{"formula": "PbSi2Ge2", "sg": "Cm", "xc": "PBEsol", "cell volume (Z = 4) [Å³]": 490.3}
{"formula": "La-Mg-Ag compound LaMg2Ag2", "sg": "I4/mmm", "xc": "r²SCAN", "unit cell volume (10 atoms) [Å³]": 239.0}
{"formula": "Al2In2PAs3", "sg": "P3m1", "xc": "GFN1-xTB (tight binding)", "volume of the conventional unit cell [Å³]": 193.8, "number of formula units Z": 1}
{"formula": "aluminum", "sg": "I4/mmm", "xc": "r²SCAN", "cell volume (2 atoms) [Å³]": 32.70}
{"formula": "Mg2Pb", "sg": "Fm-3m", "xc": "PET-OMat-S (machine-learned potential)", "conventional cell volume (Z = 4) [Å³]": 330.2, "volume per atom [Å³]": 27.51}
{"formula": "ZrIrGe2 (zirconium iridium germanide)", "sg": "Immm", "xc": "r²SCAN", "unit cell volume (32 atoms) [Å³]": 567.0}
{"formula": "CoPtNi4Al8", "sg": "P2/m", "xc": "MACE-MPA-0 (machine-learned potential)", "volume of the conventional unit cell (14 atoms) [Å³]": 190.7}
{"formula": "Sc4GaN5 (scandium gallium nitride)", "sg": "C2/m", "xc": "PBEsol", "unit cell volume [Å³]": 216.7, "number of formula units Z": 2, "volume per atom [Å³]": 10.83}
{"formula": "GaTa4Se9", "sg": "P3m1", "xc": "r²SCAN+D4", "cell volume V [Å³]": 417.1, "number of formula units Z": 1, "volume per atom [Å³]": 29.79}
{"formula": "CaCu5Si2 (calcium copper silicide)", "sg": "Immm", "xc": "r²SCAN", "cell volume [Å³]": 235.2, "number of formula units Z": 2}
{"formula": "Ag2BiGeO5", "sg": "P-1", "xc": "r²SCAN+rVV10", "volume of the conventional unit cell (Z = 4) [Å³]": 496.1}
{"formula": "Hg3BeTe3S", "sg": "R3m", "xc": "PET-OMAD-S (machine-learned potential)", "volume of the unit cell (hexagonal axes, 24 atoms) [Å³]": 684.3}
{"formula": "Si2GeO6", "sg": "Cm", "xc": "PBEsol", "conventional cell volume [Å³]": 159.0, "number of formula units Z": 2}
{"formula": "MgSc2S3 (magnesium scandium sulfide)", "sg": "Pnma", "xc": "r²SCAN", "volume of the conventional unit cell [Å³]": 424.6, "number of atoms in the cell": 24, "volume per atom [Å³]": 17.69}
{"formula": "Ge6SSe2Te3", "sg": "C2/m", "xc": "PBEsol", "unit-cell volume (Z = 2) [Å³]": 554.5, "volume per atom [Å³]": 23.10}
{"formula": "rubidium auride", "sg": "Pm-3m", "xc": "r²SCAN+rVV10", "unit cell volume [Å³]": 65.38, "number of atoms in the cell": 2}
{"formula": "PbSnI6 (lead tin iodide)", "sg": "R3", "xc": "PET-OMAD-S+D3(BJ) (machine-learned potential)", "conventional cell volume (hexagonal axes) [Å³]": 880.7, "number of formula units Z": 3, "volume per atom [Å³]": 36.69}
{"formula": "Tl3HgZn2F9 (thallium mercury zinc fluoride)", "sg": "P-3m1", "xc": "r²SCAN", "conventional cell volume [Å³]": 229.2, "number of atoms in the cell": 15}
{"formula": "ordered Cs0.5Rb1.5Te0.5Se0.5", "sg": "I212121", "xc": "PBEsol+D3(BJ)", "unit cell volume [Å³]": 1070, "number of atoms in the cell": 24}
{"formula": "Na2CuNbO4 (sodium copper niobium oxide)", "sg": "P-6m2", "xc": "MACE-MPA-0 (machine-learned potential)", "unit-cell volume [Å³]": 110.1, "number of atoms in the cell": 8, "volume per atom [Å³]": 13.77}
{"formula": "ZrMo2B4 (zirconium molybdenum boride)", "sg": "Immm", "xc": "r²SCAN", "conventional cell volume (14 atoms) [Å³]": 143.5}
{"formula": "Sr5Cd4Al", "sg": "P4/mmm", "xc": "SevenNet-l3i5 (machine-learned potential)", "cell volume V [Å³]": 331.5, "number of formula units Z": 1}
{"formula": "Pb3S2Se", "sg": "I4/mmm", "xc": "PBEsol", "unit cell volume [Å³]": 318.3, "number of atoms in the cell": 12, "volume per atom [Å³]": 26.52}
{"formula": "Ti-Ni-Ag-Al compound Ti6NiAg3Al2", "sg": "I4mm", "xc": "MACE-MPA-0 (machine-learned potential)", "unit cell volume (Z = 2) [Å³]": 389.1}